* NaAl2SnP3 (R3m): r²SCAN+rVV10 unit cell volume (hexagonal axes) 474.4 Å³, number of atoms in the cell 21, volume per atom 22.59 Å³
* BeB2O4 (Cc): HSE06 hybrid DFT unit cell volume 395.4 Å³, number of formula units Z 8